DFT results

Ca₂SnBi₆ (space group No. 12) | r2SCAN+rVV10 | C44 31.8 GPa | C55 16.2 GPa | C66 14.1 GPa | C15 7.2 GPa | C25 -4.8 GPa | C35 4.3 GPa
CuRuTeO₆ (space group No. 15), calculated at 300 K | r2SCAN meta-GGA | upper cut-off frequency enclosing 50% of the integrated spectral thermal conductivity κ(ω) for 100 nm grains 76 cm-1 | upper cut-off frequency enclosing 90% of the integrated spectral thermal conductivity κ(ω) for 100 nm grains 249 cm-1
Cd4Zn4Se7Te (space group Pmm2), +1.5% shear strain between [001] and [100] | N12-SX | calculated Eg^dir 1.629 eV
TaIr₂ (space group No. 65), -1.5% [100] uniaxial strain | PET-OMat-S (machine-learned potential) | E(ε) − E(0) 3.130 meV atom⁻¹ | tension-positive uniaxial stress -4.287 GPa
zirconium trisulfide (space group No. 11) | r2SCAN+rVV10 | B0 43 GPa
NaRuCl₆ (space group No. 166) | r2SCAN+rVV10 | convex hull distance ΔE_hull 58 meV atom⁻¹ | atomization energy per atom 2.97 eV atom⁻¹ | theoretical density 2.51 g/cc
tetragonal LaCuOS (001) on an orthorhombic Zn₂SnO₄ (001) [spinel (100)] substrate | r2SCAN+rVV10 | work of separation per unit area 1.51 J m⁻² | closest atomic contact across the interface 1.93 angstrom | interfacial dipole 0.768 eV
Ti₃AuC (space group No. 11) | r2SCAN meta-GGA | zz component of the C electric-field-gradient tensor in its principal axis system -0.40 ×10²¹ V/m² | EFG asymmetry parameter η at the C site 0.76
Hf₄AlC₂Bi (space group No. 187) | r2SCAN meta-GGA | ħω_p (intraband, unscreened) 4.47 eV | minimum unscreened plasma energy over polarizations 1.95 eV | position of the lowest plasmon resonance 18.74 eV | absorptance averaged over the solar spectrum in the opaque limit 43 % | luminous transmittance T_lum for a 10 nm thin film 28 % | width of the photon-energy range with hyperbolic dispersion 0.00 eV
α-stannous tungstate, 119Sn Mössbauer spectrum | r2SCAN meta-GGA | Sn Mössbauer shift δ (w.r.t. CaSnO₃ or SnO₂) 3.51 mm/s | Sn quadrupole splitting 1.43 mm/s | zz component of the Sn electric-field-gradient tensor in its principal axis system -17.3 ×10²¹ V/m² | EFG asymmetry parameter η at the Sn site 0.00
α-cadmium phosphide (space group No. 137) | DFT (PBEsol) | ΔHf 0.0 eV atom⁻¹ [experiment: formation enthalpy -113 kJ/mol (298 K)]
Ti2NbNi2 (space group P4/mbm) | r2SCAN meta-GGA | absorption cross section per particle volume (C_abs/V) for a small sphere immersed in water, 400 to 700 nm 12 μm²/μm³ | absorption cross section per particle volume (C_abs/V) for a small sphere immersed in water, 700 to 1350 nm 3.8 μm²/μm³